{"formula": "Hg3 La4 Ni2", "sg": "P2/m, no. 10", "xc": "r²SCAN", "unscreened Drude ħω_p [eV]": 3.41, "minimum Drude plasma frequency over polarization directions [eV]": 2.91, "lowest volume plasmon energy Ep [eV]": 12.07, "LSPR quality factor −ε′/ε″ (λ = 633 nm)": 0.29, "solar absorptance αs (opaque) [%]": 39, "visible light transmittance of a 10 nm film [%]": 28}
{"formula": "Ni3 Zn5", "sg": "I4/mmm, no. 139", "xc": "r²SCAN", "unscreened Drude ħω_p [eV]": 5.26, "minimum Drude plasma frequency over polarization directions [eV]": 5.17, "lowest volume plasmon energy Ep [eV]": 13.93, "LSPR quality factor −ε′/ε″ (λ = 633 nm)": 0.62, "solar absorptance αs (opaque) [%]": 34, "visible light transmittance of a 10 nm film [%]": 40}
{"formula": "Ni2AuGa2", "sg": "P4/mbm", "xc": "r²SCAN", "unscreened Drude ħω_p [eV]": 5.21, "minimum Drude plasma frequency over polarization directions [eV]": 4.94, "lowest volume plasmon energy Ep [eV]": 14.22, "solar absorptance αs (opaque) [%]": 43, "visible light transmittance of a 10 nm film [%]": 21, "energy width ΔE of the hyperbolic window [eV]": 0.00}
{"formula": "Ge2 Sn1 Y2", "sg": "Cmmm, no. 65", "xc": "r²SCAN", "unscreened Drude ħω_p [eV]": 4.47, "minimum Drude plasma frequency over polarization directions [eV]": 3.90, "lowest volume plasmon energy Ep [eV]": 15.19, "LSPR quality factor −ε′/ε″ (λ = 633 nm)": 0.01, "solar absorptance αs (opaque) [%]": 42, "visible light transmittance of a 10 nm film [%]": 22}